First-principles data

| Formula | Symmetry | Functional | Unit-cell volume (Z = 4) [Å³] |
|---|---|---|---|
| MoWIrCu | F222 | PBEsol | 225.3 |